First-principles data

Within r2SCAN meta-GGA, hafnium diarsenide in Pnma is found to have an interband ε2 (3 eV) of 23 and an interband ε2 (5 eV) of 16.
Ni2PbO4 in Fd-3m was studied in HSE12, where its lowest optical phonon at the zone centre (negative if imaginary) equals 109.8 cm⁻¹.